Calculated properties

Task: estimate the HSE06 result for Zn2CdMgSeS3 (Cm).
Answer: mean distance from Se to its 4 nearest neighbours 2.527 Å and mean distance from S to its 4 nearest neighbours 2.432 Å